| compound | symmetry | functional | result |
|---|---|---|---|
| TiCu₂Se₃ | No. 12 | DFT-HSE06 | theoretical band gap 0.96 eV |
| Bi₂RuTiO₈ | No. 38 | DFT-r2SCAN | density of states within about 0.4 eV of the Fermi level 0.369 states/eV per atom |